Computed values

Compound, Space group, Theory, Unit cell volume (hexagonal axes) [Å³], Number of formula units Z
AsGa₃InSb₃, No. 160, DFT (r2SCAN), 691.6, 3